compound & space group & theory & result \\
\hline
NbMoPt6 & P-6m2 & DFT (PBEsol) & volume of the unit cell (8 atoms) 121.6 Å³; volume per atom 15.20 Å³ \\
cubic Hf₂NbAl & No. 225 & r2SCAN meta-GGA & volume of the unit cell (16 atoms) 309.6 Å³ \\
orthorhombic MnFeNi & No. 42 & MEAM (force field) & volume of the unit cell 141.3 Å³; number of atoms in the cell 12 \\
orthorhombic SbSI & No. 62 & PET-OMAD-S+D3(BJ) (machine-learned potential) & volume of the unit cell 315.6 Å³; number of formula units Z 4; volume per atom 26.30 Å³ \\
trigonal ZrVN & No. 156 & MACE-MPA-0 (machine-learned potential) & volume of the unit cell (3 atoms) 39.93 Å³ \\
monoclinic AuAg₉InGe & No. 6 & vdW-DF-cx & volume of the unit cell 210.2 Å³; number of formula units Z 1; volume per atom 17.52 Å³ \\
monoclinic TaW₂Ru & No. 6 & r2SCAN+SOC & volume of the unit cell (4 atoms) 63.25 Å³; volume per atom 15.81 Å³ \\
rhombohedral NaScBi₂O₆ & No. 146 & BLYP & volume of the unit cell (hexagonal axes, 30 atoms) 452.2 Å³ \\